Simulation summary

Task: estimate the r2SCAN meta-GGA result for Sr2YbRuO6 (space group P21/c).
Answer: conduction-band density-of-states effective mass 17 mₑ, effective conduction band density of states (300 K) 1.8e+21 cm⁻³, energy offset of the next same-spin conduction band 0.00 eV, hole effective mass m_p* 14 mₑ, valence band DOS mass 18 mₑ and valence band effective density of states N_v at room temperature 2e+21 cm⁻³

Task: estimate the r2SCAN meta-GGA result for BaCu2F8 (space group C2, no. 5).
Answer: conduction-band density-of-states effective mass 13 mₑ, effective conduction band density of states (300 K) 1.1e+21 cm⁻³, energy separation to the next conduction band 0.02 eV, hole effective mass m_p* 8.4 mₑ, valence band DOS mass 12 mₑ and valence band effective density of states N_v at room temperature 9.8e+20 cm⁻³

Task: estimate the r²SCAN+rVV10 result for TlNdBr4 (space group C2/c, no. 15).
Answer: conduction-band density-of-states effective mass 8.0 mₑ, effective conduction band density of states (300 K) 5.7e+20 cm⁻³, energy separation to the next conduction band 0.00 eV, hole effective mass m_p* 1.4 mₑ, valence band DOS mass 1.7 mₑ and valence band effective density of states N_v at room temperature 5.4e+19 cm⁻³

Task: estimate the r2SCAN meta-GGA result for fergusonite LuTaO4 (space group C2/c, no. 15).
Answer: conduction-band density-of-states effective mass 3.7 mₑ, effective conduction band density of states (300 K) 1.8e+20 cm⁻³, energy separation to the next conduction band 0.07 eV, hole effective mass m_p* 2.4 mₑ, valence band DOS mass 3.0 mₑ and valence band effective density of states N_v at room temperature 1.3e+20 cm⁻³

Q: What does r2SCAN meta-GGA give for LaBi2IO8 (space group Cmmm, no. 65)?
A: The conduction-band density-of-states effective mass is 1.0 mₑ, the effective conduction band density of states (300 K) is 2.6e+19 cm⁻³, the energy separation to the next conduction band is 2.30 eV, the hole effective mass m_p* is 0.96 mₑ, the valence band DOS mass is 1.7 mₑ and the valence band effective density of states N_v at room temperature is 5.3e+19 cm⁻³.

Task: estimate the r²SCAN+U result for Mn2TeO6 (space group P42/mnm).
Answer: conduction-band density-of-states effective mass 14 mₑ, effective conduction band density of states (300 K) 1.3e+21 cm⁻³, energy offset of the next same-spin conduction band 0.00 eV, hole effective mass m_p* 4.5 mₑ, valence band DOS mass 12 mₑ and valence band effective density of states N_v at room temperature 1.1e+21 cm⁻³

Task: estimate the r²SCAN+U result for FeNbF6 (space group P-1, no. 2).
Answer: conduction-band density-of-states effective mass 7.1 mₑ, effective conduction band density of states (300 K) 4.8e+20 cm⁻³, energy offset of the next same-spin conduction band 0.06 eV, energy of the opposite-spin conduction band minimum above the CBM 0.56 eV, hole effective mass m_p* 7.5 mₑ and valence band DOS mass 4.4 mₑ

Q: What does r²SCAN+rVV10 give for NpOCl3 (space group P4_2/mnm, no. 136)?
A: The conduction-band density-of-states effective mass is 15 mₑ, the effective conduction band density of states (300 K) is 1.5e+21 cm⁻³, the energy offset of the next same-spin conduction band is 0.00 eV, the valence band DOS mass is 22 mₑ, the valence band effective density of states N_v at room temperature is 2.5e+21 cm⁻³ and the ΔE to next VB (same spin) is 0.00 eV.

Q: What does r2SCAN meta-GGA give for Ag2ScAlO4 (space group P-3m1, no. 164)?
A: The conduction-band density-of-states effective mass is 0.62 mₑ, the effective conduction band density of states (300 K) is 1.2e+19 cm⁻³, the energy separation to the next conduction band is 1.47 eV, the hole effective mass m_p* is 1.2 mₑ, the valence band DOS mass is 6.3 mₑ and the valence band effective density of states N_v at room temperature is 4e+20 cm⁻³.

Q: What does r²SCAN+rVV10 give for C15H15N3O5S (space group P-1, no. 2)?
A: The conduction-band density-of-states effective mass is 14 mₑ, the effective conduction band density of states (300 K) is 1.3e+21 cm⁻³, the energy separation to the next conduction band is 0.01 eV, the hole effective mass m_p* is 23 mₑ, the valence band DOS mass is 12 mₑ and the valence band effective density of states N_v at room temperature is 1e+21 cm⁻³.

Q: What does r²SCAN+rVV10 give for sulvanite-type Cu3VTe4?
A: The conduction-band density-of-states effective mass is 5.4 mₑ, the effective conduction band density of states (300 K) is 3.2e+20 cm⁻³, the energy separation to the next conduction band is 0.00 eV, the hole effective mass m_p* is 0.54 mₑ, the valence band DOS mass is 1.2 mₑ and the valence band effective density of states N_v at room temperature is 3.4e+19 cm⁻³.

Q: What does r²SCAN+rVV10 give for NaBa2YTe4 (space group P2/m, no. 10)?
A: The conduction-band density-of-states effective mass is 0.62 mₑ, the effective conduction band density of states (300 K) is 1.2e+19 cm⁻³, the energy separation to the next conduction band is 1.37 eV, the hole effective mass m_p* is 0.83 mₑ, the valence band DOS mass is 1.2 mₑ and the valence band effective density of states N_v at room temperature is 3.2e+19 cm⁻³.